First-principles data

Crystal, Symmetry, Theory, Remark, Result
ZnLi₂Na₂TeO₆, C2/m, r²SCAN, -, net moment per formula unit 0.00 μB
Ga₆La, P4/nbm, r²SCAN, -, magnetic moment 0.00 μB per formula unit
Al₄CuCo₅, P4/mmm, r²SCAN, another spin order may be lower, net moment per formula unit 1.65 μB
AlMg₂BiS₅, P3m1, r²SCAN, -, total moment μ_tot 0.00 μB per formula unit
VO2, Fd-3m, GGA-PBEsol, -, net moment per formula unit 0.11 μB
Hf₇Ba₉O₂₁, P4/mmm, r²SCAN, -, total spin moment per formula unit 0.00 μB
Ni₃Pd₃CoMn, P4̄m2, GGA-PBE, another spin order may be lower, total magnetic moment per formula unit 8.53 μB
NiAsSe, P213, r²SCAN, -, total magnetic moment per formula unit 0.00 μB
K3Na11Co2O9, P3, PBE+U, another spin order may be lower, magnetic moment 6.0 μB/formula unit
NbS₂, P6₃/mmc, GGA-PBE, -, net moment per formula unit 0.00 μB
OsTc₂C, P3m1, r²SCAN, -, magnetic moment 0.00 μB per formula unit
VSe₂, P3̄m1, rev-vdW-DF2, -, total spin moment 0.46 μB/formula unit
SnAl₄O₈, C2/m, r²SCAN, -, net magnetic moment per f.u. 0.00 μB
Zn3Al2S6, C2, HSE06, -, magnetic moment 0.00 μB per formula unit
Ca₂Sr₂BaGe₂N₆, C2/m, r²SCAN, -, magnetic moment 0.00 μB per formula unit
Sc3SbO7, P21, HSE06, -, net magnetic moment 0.00 μB per formula unit
Ta2W2Re3Ni2, I4/mmm, r²SCAN, -, total magnetic moment per formula unit 0.00 μB
FeAgCl₆, P2/m, r2SCAN+U+rVV10, -, total moment μ_tot 0.00 μB per formula unit
Zn₃Cs₂Se₄, Ibam, HSE06, -, net magnetic moment per f.u. 0.00 μB
Co₃Ta₃Ge₂Si, P6̄2m, revPBE, another spin order may be lower, magnetic moment 1.13 μB/formula unit
PbAg₃Cl₈, Cm, r2SCAN+rVV10, -, net magnetic moment 2.13 μB per formula unit
Co₃Si₂, R3̄m, GGA-PBEsol, another spin order may be lower, total magnetic moment per formula unit 0.62 μB
MnZn₃S₄, P3m1, r²SCAN, -, total moment μ_tot 0.00 μB per formula unit
IrNiMoSi₂, Pnma, r²SCAN, -, net magnetic moment per f.u. 0.00 μB